Simulation summary

With r2SCAN+rVV10, we obtain for the tetragonal Zr2Ni(211)/rhombohedral KHoS2(0001) interface a shortest distance across the interface of 3.52 angstrom and a dipole-induced potential shift at the interface of 1.97 eV.

With r2SCAN+rVV10, we obtain for the orthorhombic Ru4Si3(001)/body-centered tetragonal In(001) interface a work of separation of 2.38 J m-2, a shortest distance across the interface of 2.70 angstrom and a junction contact potential of 0.502 eV.

Calculations on copper zinc tin sulfide in #5 with DFT-r2SCAN yield a ΔE vs. I-42m order of -2.781 meV atom⁻¹.

Calculations on Ca3TaNb3N8 in R-3m with DFT-r2SCAN yield an unscreened free-carrier plasma energy ħω_p of 3.50 eV, a lowest of the three principal unscreened plasma energies of 2.69 eV, a ħω of the lowest plasmon of 1.38 eV, an above-plasmon transparency window width of 0.54 eV, a solar absorptance of an opaque sample of 64 % and a visible light transmission (VLT) through a 10 nm film of 59 %.

Calculations on ScMgPt2Al in #119 with SevenNet-0 (machine-learned potential) yield an average volume per atom of 19 Å³ per atom.

Calculations on RbNaMnS3 in #2 with r2SCAN+rVV10 yield a spontaneous magnetization of 0.25 T and a spin polarization at E_F of 100 %.

With DFT-r2SCAN, we obtain for HgCrO4 in Cmcm a closest Cr–O contact distance of 1.61 angstrom and a closest Hg–O contact distance of 2.32 angstrom.

Calculations on SrVO3F in #190 with r2SCAN+rVV10 yield a formation enthalpy of -3.2 eV/atom.

With r2SCAN with HSE06 band edges, we obtain for the Dy_Ba defect in Ba4Nb2TeO12 in #160 (under growth conditions most conducive to the defect, on the 3a site at (0, 0, 0)) a formation energy in the +1 charge state with the Fermi level at the valence band maximum of -1.28 eV, a formation energy in the 0 charge state with the Fermi level at the valence band maximum of 2.05 eV and a formation energy in the -1 charge state with the Fermi level at the valence band maximum of 4.20 eV.

Calculations on CoWTeO6 in #18 with r2SCAN+U+rVV10 yield an electric field gradient V_zz at Te of -50.1 ×10²¹ V/m² and an EFG asymmetry parameter η at the Te site of 0.64.

Calculations on LiFe(AsO4)(CO3) in #1 with r2SCAN+U yield a Fe 3d PDOS per atom integrated over occupied states of 5.6, a Fe 3d-band center vs. VBM (occupied states) of -5.62 eV, a C 2p PDOS per atom integrated over occupied states of 1.3, a C 2p-band center vs. VBM (occupied states) of -5.96 eV, an As 4s PDOS per atom integrated over occupied states of 0.5 and an As 4s-band center vs. VBM (occupied states) of -8.67 eV.

Calculations on CsKPbF6 in P3m1 with DFT-PBEsol yield a formation enthalpy of -2.4 eV/atom.

Calculations on Ir2CoNi in #12 (+0.75% [100] uniaxial strain) with DFT-HSE06 yield a calculated energy gap of 0.0 eV.

With DFT (LDA), we obtain for nickel monosilicide in #59 a power reflection coefficient at 589 nm of 53.52 %, a real refractive index (589 nm) of 3.455, an extinction coefficient κ (λ = 589 nm) of 3.144, a real refractive index (193 nm) of 1.757 and an extinction coefficient κ (λ = 193 nm) of 2.740. In experiments on NiSi (Pnma), the refractive index is 2.039 (at 400 nm, polycrystalline film).

With DFT-r2SCAN, we obtain for Ba3Sr4Ca in #71 a magnetic moment per atom of 0.0 μB per atom.

Calculations on C14H13NO4 in #7 with r2SCAN+rVV10 yield an electric field gradient V_zz at N of -6.92 ×10²¹ V/m², an EFG asymmetry parameter η at the N site of 0.15, an absolute value of eQV_zz/h at the nitrogen nucleus of 3.42 MHz and a highest N NQR frequency of 2.69 MHz.

Calculations on In2N in #166 with DFT-r2SCAN yield a calculated energy gap of 0.0 eV.

Calculations on MnVWTe6 in P3m1 (double counting: fixed, bands: r2scan, kelvin: 600) with r2SCAN+DMFT at 600 K with a fixed double counting yield a percentage of magnetic-ion-derived states at the poorer edge of the DMFT gap E_g, reported as 0 if E_g is zero or set by a wide band of 0.00 %.

Calculations on LaIn2Pb in #123 with DFT-r2SCAN yield a spectral width of the indefinite-permittivity range of 0.00 eV and a ⟨ε_2^inter⟩ (800–2500 nm) of 42.

With r2SCAN+rVV10, we obtain for 237Np Mössbauer spectroscopy of Tl4NpS4 in #12 a Np IS vs. NpAl2 of -3 mm/s.

With HSE06+SOC, we obtain for SrMg5Sb4 in #164 a 600 K conductivity-to-relaxation-time ratio (undoped) of 0.0076 ×10¹⁸ per Ω m s and a 900 K conductivity-to-relaxation-time ratio (undoped) of 0.13 ×10¹⁸ per Ω m s.

With DFT-HSE06, we obtain for Te on As's site in monoclinic SiAs in C2/m (site 4i at 0.04 0 0.32) a (+/−) CTL above the VBM of 1.30 eV and a (+/−) CTL below the CBM of 0.22 eV.

With r2SCAN+rVV10 with HSE06 band edges, we obtain for C2/m CuAl(001) on Fm-3m RbBr(110) (remark: this method failed a lab check: a barrier's change between two metals on one substrate) an E_c − E_F at the interface of 1.82 eV and an E_F − E_v at the interface of 3.54 eV.

With DFT-r2SCAN, we obtain for MgIrZnSi in #164 a formation enthalpy of -0.5 eV/atom.